Computed values

monoclinic rubidium lithium tungsten bromide RbLiWBr₆ [C2/c] by r2SCAN+U+rVV10 => energy above hull 51 meV/atom, density 4.18 g/cm³
tetragonal magnesium titanium nickel antimonide MgTiNi₂Sb₂ [I4̄2d], holes by r2SCAN+SOC (remark: The undoped crystal's own electrons and holes change the coefficient by 10 μV/K or more up to 10¹⁹ per cm³ at 600 K and up to 10²⁰ at 900 K, and the second set's often at heavier doping and lower temperature too. Those values hang on the gap, and on giving electrons and holes the same relaxation time. HSE06 gives these bands a gap of 0.54 eV) => Seebeck coefficient at 300 K (doping 1e+18 per cm³) 512 μV/K, Seebeck coefficient at 300 K (doping 1e+19 per cm³) 320 μV/K, Seebeck coefficient at 300 K (doping 1e+20 per cm³) 165 μV/K, Seebeck coefficient at 300 K (doping 1e+21 per cm³) 69 μV/K
orthorhombic potassium lithium oxide KLiO [Cmce] by DFT (r2SCAN) => volume 14.5 Å³ per atom
orthorhombic francium cobalt americium selenide FrCoAmSe₃ [Cmcm] by r2SCAN+rVV10 => states at Fermi level with spin-orbit coupling 0.52 per eV per atom
Mg11Cu4Zn9 [Cmmm] by DFT (r2SCAN) => permittivity at 633 nm (ε1) -30, permittivity at 633 nm (ε2) 20
NdPd3S4 [Pm-3n] by DFT (r2SCAN) => nearest neighbours (Pd–S) 2.38 Å, nearest neighbours (Nd–S) 2.92 Å
tetragonal Sc₄Pt₅In intermetallic [P4/mmm], (101)-oriented surface, outermost layer ScPt, subsurface PtIn by DFT (r2SCAN) => work function 3.91 eV
monoclinic calcium erbium protactinium antimonide Ca₂ErPaSb₄ [P2/m] by r2SCAN+rVV10 => hole mass (along b) 0.42 m_e, hole mass (along [101]) 0.49 m_e, hole mass (at 2° from [10−1]) 2.0 m_e
orthorhombic thallium hafnium tin sulfide Tl₂HfSnS₅ [Cmc2₁] by r2SCAN+rVV10 => volume 26.0 Å³ per atom
orthorhombic ZrGa₆Al intermetallic [Cmmm] by DFT (r2SCAN) => theoretical band gap 0.00 eV
tetragonal titanium tin oxide TiSn₂O₄ [P4₂/mbc] by DFT (r2SCAN) => static dielectric constant 101.0
monoclinic magnesium molybdenum oxide MgMoO₄ [C2/c] by r2SCAN+rVV10 => bulk over shear modulus 1.37, longitudinal sound speed 5.33 km/s, transverse sound speed 3.24 km/s, mean sound speed 3.58 km/s, Debye temperature 471 K, minimum lattice thermal conductivity 1.3 W/(m K)
trigonal Mg₂Al₂Te₄Se [P3̄m1], +0.5% uniaxial deformation along [11̄00] by HSE06+D3 => shortest distance from Se to its first shell of neighbours 2.828 Å, longest distance from Se to its first shell of neighbours 2.843 Å
triclinic C₂₀H₁₈O [P1̄] by r2SCAN+rVV10 => electron density of states mass 7.2 m_e, effective density of conduction states at 300 K 4.8e+20 per cm³, distance to the next conduction band 0.22 eV, hole mass 7.5 m_e, hole density of states mass 5.2 m_e, effective density of valence states at 300 K 3e+20 per cm³
hexagonal TmNi₂Al₃ intermetallic [P6/mmm] by DFT (r2SCAN) => bulk modulus 127 GPa
monoclinic rubidium sodium cerium bromide Rb₂NaCeBr₆ [P2₁/c] by r2SCAN+U => net magnetic moment 0.10 μB per atom
Lu₀.₇₅Y₀.₂₅NiO₃ [P2₁/c], random alloy by hybrid DFT (HSE06) => theoretical band gap 1.21 eV
a-(Ta₂O₅)₀.₈₂(Al₂O₃)₀.₁₈ by r2SCAN+rVV10 (remark: a learned potential made the glass) => Cahill-Pohl minimum thermal conductivity at 300 K 0.78 W/(m K), Cahill-Pohl minimum thermal conductivity at high temperature 0.84 W/(m K), longitudinal speed of sound 4.05 km/s, transverse speed of sound 2.27 km/s
trigonal indium titanium niobium oxide InTiNbO₆ [P3̄1c] by DFT (r2SCAN) => electron mass (in the ab plane) 0.99 m_e, electron mass (along c) 1.2 m_e
trigonal barium indium neptunium oxide Ba₃In₂NpO₉ [P3̄m1] by r2SCAN+U => net magnetic moment 0.00 μB per atom
Ba3In8Sn3 [Immm] by DFT (r2SCAN) => volume 30.4 Å³ per atom
cubic Ba₈In₃ intermetallic [Pm3̄m] by DFT (r2SCAN) => wavelength (dip in reflectance) 410 nm, reflectance (dip in reflectance) 30 %
orthorhombic Ti₉Se₂(100)/orthorhombic Cs₂S₃(110) interface by r2SCAN+rVV10 with HSE06 band edges (remark: this method failed a lab check: a barrier's change between two metals on one substrate) => electron barrier 1.52 eV, hole barrier 0.90 eV
a-(Al₂O₃)₀.₃₈₉(HfO₂)₀.₄₇₂(TiO₂)₀.₁₃₉ by r2SCAN+rVV10 (remark: a learned potential made the glass) => mean Born charge (Al) 2.97 e, mean Born charge (Hf) 4.76 e, mean Born charge (O) -2.17 e, mean Born charge (Ti) 4.52 e
tetragonal yttrium iron palladium silicide YFePdSi₂ [I4̄m2] by DFT (r2SCAN) => quadrupole coupling size (Pd) 43.3 MHz, highest NQR line (Pd) 13.0 MHz, field gradient Vzz (Si) 1.66 ×10²¹ V/m², field gradient's asymmetry (Si) 0.90
monoclinic strontium nickel germanide Sr₃Ni₂Ge₄ [C2/m] by DFT (r2SCAN) => width of hyperbolic range 0.66 eV, mean interband ε2 from 800 to 2500 nm 18
orthorhombic CdSO₄ [Cmcm], (112)-oriented surface, outermost layer O, subsurface O and O by DFT (r2SCAN) => filled surface states above valence top 0.52 eV, empty surface states below conduction bottom 0.10 eV, tensile surface stress averaged over directions 1.0 N/m
HgBi2 [P-3m1] by r2SCAN+rVV10 => bulk modulus 27 GPa
monoclinic cobalt plutonium bromide CoPuBr₆ [C2/m] by r2SCAN+U+rVV10 => hole mass (at 8° from c) 1.9 m_e, hole mass (at 8° from the normal to the bc plane) 10 m_e, hole mass (along b) 19 m_e
PbTeO3 [P41], Ho on Pb's site, in the growth that favours it most by r2SCAN with HSE06 band edges => formation energy with Fermi level at valence band top (charge +1) -1.28 eV, formation energy with Fermi level at valence band top (charge 0) 1.94 eV, formation energy with Fermi level at valence band top (charge -1) 5.25 eV
tetragonal yttrium manganese iron silicide YMnFeSi₂ [I4̄m2] by MS0 => theoretical band gap 0.00 eV
Ti4TaAl5 [P2/m], neutral Ti-on-Al antisite (site 1 of 3), 30-atom cell, from the pure elements by r2SCAN+SOC (remark: doubtful: it includes the strain energy of another functional's geometry) => formation energy 1.00 eV